formula	space group	method	unit cell volume [Å³]	number of atoms in the cell	volume per atom [Å³]
intermetallic BaPt2Ga3	Cmcm	r2SCAN	479.5	24	19.98